First-principles data

formula & symmetry & functional & result & observed \\
\hline
monoclinic CrS & - & LDA & Cr spin moment 1.32 μB & ordered moment 3.4 μB (for Cr, 77 K) \\
cubic ZnCr2O4 & Fd-3m, #227 & PBEsol & Cr spin moment 2.28 μB & - \\
cubic Ca3Cr2Si3O12 & Ia-3d, #230 & revPBE & Cr spin moment 2.43 μB & - \\
tetragonal Cr5Si3 & I4/mcm, #140 & r²SCAN-L & Cr spin moment 0.90 μB; Si spin moment 0.00 μB & - \\
α-ZrCr2 & - & vdW-DF3-opt2 & Cr spin moment 0.00 μB & - \\